Calculated properties

## C10H8CdN6S2 (Cmce, orthorhombic)
r²SCAN+rVV10 results
average on-site IFC (Cd): 123 N/m
average on-site IFC (C): 811 N/m
average on-site IFC (N): 607 N/m
average on-site IFC (H): 231 N/m
average on-site IFC (S): 232 N/m

## Mg4LaZn (Pmma)
DFT (LDA) results
electronic DOS in a window of about ±0.4 eV centered on the Fermi energy: 0.568 states/eV per atom

## Zr3RhPt2ZnIn2 (Amm2, orthorhombic)
DFT-r2SCAN results
Zr 4d projected DOS at the Fermi level (states/eV per Zr atom): 0.83
Rh 4d projected DOS at the Fermi level (states/eV per Rh atom): 0.64
Pt 5d projected DOS at the Fermi level (states/eV per Pt atom): 0.18
Zn 3d projected DOS at the Fermi level (states/eV per Zn atom): 0.010
In 5s projected DOS at the Fermi level (states/eV per In atom): 0.034
In 5p projected DOS at the Fermi level (states/eV per In atom): 0.51

## olivine-type NaTmGeO4
DFT-r2SCAN results
average Bader volume of Na: 8.2 Å^3
average Bader volume of Tm: 12.7 Å^3
average Bader volume of Ge: 7.9 Å^3
average Bader volume of O: 16.2 Å^3

## CrMnRu2 (Amm2, orthorhombic)
DFT-r2SCAN results
maximum spin moment within an atomic sphere: 3.15 μ_B

## Ca3YB24 (Cmmm, orthorhombic)
DFT-r2SCAN results
imaginary part of the dielectric constant due to interband transitions at 3 eV: 5.2
imaginary part of the dielectric constant due to interband transitions at 5 eV: 8.5

## La2PtAu (R-3m)
DFT-PBEsol results
electronic DOS in a window of about ±0.2 eV centered on the Fermi energy: 0.581 states/eV per atom
mean Fermi speed: 4.983 10⁵ m/s
VRH shear modulus G: 21.20 GPa
polycrystalline Young's modulus (Hill): 57.87 GPa
single-crystal elastic constant C11: 99.78 GPa
single-crystal elastic constant C12: 47.85 GPa

## tin ditelluride (SnTe2) (P63mc, hexagonal)
r²SCAN+rVV10 results
theoretical energy gap: 0.00 eV

## FeV(PO4)2F2 (P-1, triclinic)
r²SCAN+U results
mean Bader charge on iron atoms: 2.11 e
mean Bader charge on vanadium atoms: 2.53 e
mean Bader charge on phosphorus atoms: 3.90 e
mean Bader charge on oxygen atoms: -1.39 e
mean Bader charge on fluorine atoms: -0.66 e

## NaAlSbAs3 (Pnma), (102) surface
r²SCAN+rVV10 results
remark: may be polar
γ_surf: 0.77 J m-2

## CaPd2SnSi (I4mm, tetragonal)
DFT-r2SCAN results
formation energy per atom: -0.73 eV/atom

## cryolite-type potassium hexafluoroyttrate (P21/c, monoclinic)
DFT-HSE06 results
theoretical lowest direct bandgap: 8.84 eV